Task: estimate the DFT-r2SCAN result for V₆CoRu₅ (space group Immm, #71).
Answer: hull distance 27 meV atom⁻¹, cohesive energy (E_coh) 5.64 eV/atom, density of states at the Fermi level 0.93 per eV per atom, unrenormalized Sommerfeld coefficient γ0 26.2 mJ/(mol K²) and volumetric mass density 9.10 g/cc

Task: estimate the DFT-r2SCAN result for Mo₂RuB₂ (space group Pnnm, #58).
Answer: hull distance 15 meV atom⁻¹, cohesive energy (E_coh) 6.39 eV/atom, density of states at the Fermi level 0.64 per eV per atom, unrenormalized Sommerfeld coefficient γ0 7.55 mJ/(mol K²) and volumetric mass density 9.49 g/cc